Simulation summary

Task: estimate the r2SCAN with HSE06 band edges result for Ce on Zn's site in BeZnSi2P4 in I-4 (in the growth that favours it most).
Answer: formation energy with the Fermi level at midgap 3.15 eV

Q: What does Boltzmann equation in the hybrid HSE06+D3 give for BrClF4V2 in P2/m, #10 (temperature: 300) (remark: without scattering by spins, k-mesh untested)?
A: The orientationally averaged κph at room temperature from the BTE with HSE06 force constants is 7.54 W/m·K, the lattice contribution to the thermal conductivity at room temperature, minimized over direction (Boltzmann equation, HSE06 hybrid functional) is 0.82 W/m·K and the κL anisotropy (max/min) at room temperature from the HSE06 phonon BTE is 13.79.

Task: estimate the DFT-r2SCAN result for AcGaO3 in Pm-3m, #221.
Answer: mean Bader charge on gallium atoms 2.00 e, mean Bader charge on actinium atoms 2.29 e and mean Bader charge on oxygen atoms -1.43 e

Task: estimate the r2SCAN + spin-orbit coupling result for CB electrons in CsMgAsO4·6H2O in F-43m, #216.
Answer: absolute Seebeck coefficient S(T = 900 K) at doping level N = 1e+18 cm⁻³ -552 uV/K, absolute Seebeck coefficient S(T = 900 K) at doping level N = 1e+19 cm⁻³ -354 uV/K and absolute Seebeck coefficient S(T = 900 K) at doping level N = 1e+20 cm⁻³ -170 uV/K

Q: What does DFT-HSE06 give for the XPS Si 2p3/2 signal of 3C-silicon carbide in F-43m, #216?
A: The binding energy EB (E_VBM = 0) is 98.77 eV.

Q: What does PBEsol, with HSE06's band energies give for BaO3Zn2 in Immm, #71?
A: The acoustic-mode share of the resistance to electron transport, to the nearest 5 percent is 0.00 %, the electron momentum relaxation time is 22 fs, the μe (best axis, full e–ph matrix elements) is 120 cm²/Vs, the absolute value of the Seebeck coefficient S at n = 10¹⁸ cm⁻³ (n-type, same model) is 300 uV/K, the m*_DOS (electrons, HSE06 bands) is 0.32 mₑ and the weighted electron mobility μ(m*_DOS/me)^(3/2) is 22 cm²/Vs.

Q: What does r2SCAN+U give for BaMn(CO3)2 in R-3?
A: The oxygen 2p occupation number per atom is 4.9 and the occupied O 2p band centre relative to the VBM is -4.08 eV.

Task: estimate the r2SCAN shifted to the HSE06 gap result for Cl8Mg3Na2 in R-3m, #166.
Answer: photon energy at which the direct absorption coefficient reaches 1 μm⁻¹ 6.66 eV, computed absorption onset relative to the band gap 0.08 eV, photon energy at which the direct absorption coefficient reaches 10 μm⁻¹ 7.53 eV, linear absorption coefficient (direct transitions, 589 nm) 0.00 per μm and photovoltaic efficiency limit of a 0.5 μm film from direct optical transitions 0.0 %

Task: estimate the r2SCAN+rVV10 with HSE06 band edges result for the Zr2N2S(0001) (P63/mmc)/Zn2SnO4(101) (Imma) [spinel (111)] heterojunction.
Answer: barrier height for holes going from Zr2N2S to Zn2SnO4 1.97 eV and barrier height for electrons going from Zn2SnO4 to Zr2N2S 0.59 eV

Q: What does r2SCAN+rVV10 give for P-3m1 La2O2Se(0001) on P63/mmc MoTe2(0001)?
A: The work per unit area to separate the interface into two free surfaces is 0.364 J/m2, the smallest cross-interface atomic separation is 3.19 Å and the interface dipole (ID) is -0.132 eV.

Task: estimate the r2SCAN+D4 result for thorium ditelluride in P-3m1, #164.
Answer: volumetric mass density 6.63 g cm⁻³ and decomposition energy ΔEd (compound minus competing phases) 56 meV/atom

Q: What does DFT-r2SCAN give for O6Pd2Sr3 in C2/c, #15?
A: The C11 is 169 GPa, the C12 is 81.2 GPa, the C13 is 82.4 GPa, the C22 is 158 GPa, the C23 is 60.6 GPa and the C33 is 198 GPa.

Q: What does DFT-r2SCAN give for the (100) face of zirconium disulfide in P21/m, #11 (14.4 Å thick layer)?
A: The computed energy gap is 1.45 eV.
Experimentally, bulk ZrS2 (1T, P-3m1) has a band gap of 1.68 eV.

Task: estimate the PBEsol+DMFT result for lanthanum chromate(V) in I41/a, #88.
Answer: max. long-lived d moment (PM state) 0.966 Bohr magnetons, max. instantaneous d moment 1.806 Bohr magnetons and m*/m_band 2.187

Task: estimate the r2SCAN+D3(BJ) result for Hf2S5SeSn in P3m1, #156.
Answer: formation enthalpy -1.40 eV atom⁻¹

Task: estimate the r2SCAN with HSE06 band edges result for an oxygen vacancy in natrotantite (Na2O11Ta4) (36f site at (0.03, 0.28, 0.53)) (remark: further charges may be stable).
Answer: emission linewidth at room temperature for hole capture by the +1 charge state 0.66 eV

Q: What does DFT-r2SCAN give for HfNiAl2 in Cmcm?
A: The G is 83.1 GPa, the modulus of elasticity is 209 GPa, the Poisson's ratio is 0.26, the volumetric mass density is 7.89 g cm⁻³, the hydrostatic bulk modulus is 145 GPa and the elastic anisotropy (universal index) is 0.97.

Task: estimate the DFT-r2SCAN result for BaO24Sr7Ti8 in Pm-3m, #221.
Answer: cell volume per atom 12.0 Å³/atom

Task: estimate the r2SCAN, from the optical spectrum result for FeSb2Sc6 in P-62m, #189.
Answer: ωp,intra 1.76 eV

Task: estimate the DFT-r2SCAN result for Mg3Nb6O11 in P-3m1 (at 600 K).
Answer: median phonon MFP for thermal transport 46 nm, median speed of heat-carrying phonons 4.0 km s⁻¹ and τ_median of heat-conducting phonons 10 ps

Task: estimate the DFT-r2SCAN result for BFe2Ta in Cmcm, #63.
Answer: C11 378 GPa, C12 178 GPa, C13 163 GPa, C22 465 GPa, C23 104 GPa and C33 419 GPa

Task: estimate the DFT-r2SCAN result for the (10-10) face of CuIn in P6/mmm, #191 (terminated by half a plane of CuIn, with In beneath).
Answer: perpendicular relaxation of the outermost indium atoms away from the slab's central plane 0.08 Å and perpendicular relaxation of the outermost copper atoms away from the slab's central plane -0.28 Å

Q: What does DFT-r2SCAN give for B4RhY in Pbam, #55 (remark: without LO-TO splitting)?
A: The highest-frequency Γ mode without LO–TO splitting is 880 1/cm.

Task: estimate the DFT-r2SCAN result for InIrZr in P-62m, #189.
Answer: volumetric mass density 11.68 g cm⁻³, decomposition energy ΔEd (compound minus competing phases) 4 meV/atom, cohesive energy (E_coh) 5.80 eV atom⁻¹ and density of states at the Fermi energy 0.29 per eV per atom